Calculated properties

Mn2TaNbO8 [P2] was studied in TASK, where its net magnetic moment μ equals 0.7 μB/atom.
barium thorium selenide (Ba3ThSe7) [Imm2] was studied in HSE06 + spin-orbit coupling, where its intrinsic σ/τ along the a axis at 900 K equals 0.0010 ×10¹⁸ per Ω m s, its conductivity-to-relaxation-time ratio (undoped, b direction, 900 K) equals 7.5e-05 ×10¹⁸ per Ω m s and its undoped electrical conductivity over relaxation time along the c axis at 900 K equals 0.00011 ×10¹⁸ per Ω m s.
thallium silver scandium chloride (Tl2AgScCl6) [R-3] was studied in r2SCAN+rVV10, where its principal EFG component Vzz at the Tl site equals 5.18 ×10²¹ V/m², its EFG asymmetry parameter η at the Tl site equals 0.00, its principal EFG component Vzz at the Ag site equals 1.89 ×10²¹ V/m², its EFG asymmetry parameter η at the Ag site equals 0.00, its principal EFG component Vzz at the Sc site equals 0.35 ×10²¹ V/m² and its EFG asymmetry parameter η at the Sc site equals 0.00.
a-SiH (atomic ratio Si:H = 76:24, 2.129 g/cm3) was studied in r2SCAN+rVV10 (remark: a learned potential made the glass), where its vibrational specific heat (harmonic, T = 100 K) equals 0.313 J/g·K, its vibrational specific heat (harmonic, T = 150 K) equals 0.489 J/g·K, its vibrational specific heat (harmonic, T = 200 K) equals 0.629 J/g·K, its vibrational specific heat (harmonic, T = 250 K) equals 0.733 J/g·K, its vibrational specific heat (harmonic, T = 300 K) equals 0.808 J/g·K and its vibrational specific heat (harmonic, T = 400 K) equals 0.903 J/g·K.
CuSO4 [P-1] was studied in r2SCAN shifted to the HSE06 gap, where its principal refractive index at 589 nm (28° from b) equals 1.69, its 589 nm refractive index along an indicatrix axis inclined at 50° to a equals 1.70 and its n (λ = 589 nm, E at 36° to c) equals 1.87.
lutetium aluminum silicide (Lu2AlSi2) [Immm] was studied in DFT-r2SCAN, where its absolute value of the nuclear quadrupole coupling constant of aluminum equals 5.66 MHz, its position of the highest-frequency peak in the aluminum NQR spectrum equals 1.60 MHz, its principal EFG component Vzz at the Si site equals 3.17 ×10²¹ V/m² and its EFG asymmetry parameter η at the Si site equals 0.78.
Within DFT-r2SCAN, HfCuZn11 [C2/m] is found to have a N(EF) including spin-orbit coupling of 0.19 per eV per atom and a cohesive energy with SOC of 2.14 eV per atom.
RbGdSeS [P2/m] was studied in DFT-r2SCAN, where its net magnetic moment μ equals 1.8 μB/atom.
Within DFT-r2SCAN, samarium rhenium oxide (Sm3ReO7) [Amm2] is found to have a max. phonon frequency of 789 cm-1, an arithmetic mean of the phonon frequencies of 318 cm-1, a Debye temperature ΘD based on the mean phonon frequency ⟨ω⟩ of 609 K, a largest phonon DOS gap of 29 cm-1, a phonon zero-point energy EZP of 59.1 meV atom⁻¹ and a constant-volume specific heat (Cv, 298 K) of 0.293 J/g·K.
Within DFT-r2SCAN, potassium plutonium oxide (K5PuO6) [C2/m] is found to have an unsigned on-site spin magnetic moment (Pu, w/ SOC) of 1.11 μB and a net μ_spin (SOC) of 0.97 μB per formula unit.
Hf2ZrS6 [Cm] (-1% uniaxial strain along [100]) was studied in DFT-PBEsol (remark: doubtful), where its mean high-frequency relative permittivity equals 11.06 and its n∞ (orientational average) equals 3.325.
Within DFT-r2SCAN, Th2Ru2Tl [Cmmm] is found to have an average net Bader charge per Th atom of 1.46 e, an average net Bader charge per Ru atom of -1.17 e and an average net Bader charge per Tl atom of -0.59 e.